Computed values

ordered Hg0.5Zn0.5S (Cm, no. 8) by r²SCAN => cell volume V (16 atoms) 360.9 Å³
Zr2N2O (C2/m, no. 12) by SevenNet-l3i5 (machine-learned potential) => cell volume (Z = 4) 303.7 Å³, volume per atom 15.19 Å³
GaB4AsP3Sb (P1, no. 1) by r²SCAN => cell volume V 147.0 Å³, number of formula units Z 1, volume per atom 14.70 Å³
W2CoIrSi2 (R-3m, no. 166) by r²SCAN => conventional cell volume (hexagonal axes) 285.4 Å³, number of atoms in the cell 18